formula; space group; functional; result
NiFe5In6O18; P-62m; r²SCAN+U+rVV10; volume of the conventional unit cell (Z = 1) 348.9 Å³
ZnGa2Po4; I-42m, No. 121; DFT-PBEsol; unit cell volume (Z = 2) 451.1 Å³
Pr2InH2; I4/mmm; DFT-r2SCAN; "volume of the unit cell 203.6 Å³; number of atoms in the cell 10"
Cs2SeF2Br3Cl; Fmm2, No. 42; DFT (LDA); unit cell volume (36 atoms) 1004 Å³
B1 HfN; -; DFT (LDA); unit cell volume (8 atoms) 88.94 Å³
Al2Te5; Cmc21, No. 36; PET-OMat-S+D3(BJ) (machine-learned potential); unit cell volume (Z = 4) 879.7 Å³
Mg2ZnCoF8; P-1, No. 2; DFT-PBEsol; cell volume V (Z = 1) 134.9 Å³
Be11C4N2; I4/mmm, No. 139; DFT-r2SCAN; "unit-cell volume 249.9 Å³; number of formula units Z 2"
HfTiPd; P4/nmm, No. 129; DFT-PBEsol; cell volume V (6 atoms) 103.2 Å³
L12 VRh3; -; CHGNet 0.3.0 (machine-learned potential); unit cell volume (Z = 1) 55.66 Å³
HfNi5Al4; P4/mmm, No. 123; r²SCAN+rVV10; "unit cell volume 124.2 Å³; number of formula units Z 1"
Si3As4; P-43m, No. 215; DFT-r2SCAN; volume of the unit cell (Z = 1) 151.2 Å³